Simulation summary

Li2As [P-62c] / r2SCAN / free-carrier plasma frequency: 3.10 eV / Fermi-surface rms average of vF: 5.82 ×10⁵ m/s / ρλ: 48.6 ×10⁻¹⁶ Ω m² / ħω_p,min: 0.43 eV / Drude plasma energy (maximum over directions): 5.34 eV / ρ × λ (best axis): 17.7 ×10⁻¹⁶ Ω m²
SrPd4Ge12 [Im-3] / r2SCAN / free-carrier plasma frequency: 3.37 eV / Fermi-surface rms average of vF: 4.14 ×10⁵ m/s / ρλ: 19.7 ×10⁻¹⁶ Ω m²
K2Mn3V2O8(CO3) [P63/m] / r2SCAN+U / E_hull: 0.0 meV/atom / mass per unit volume: 3.40 g cm⁻³
KAl(BH4)4 [Fddd] / r2SCAN / K phonon band center: 86 1/cm / Al phonon band center: 310 1/cm / B phonon band center: 579 1/cm / H phonon band center: 1342 1/cm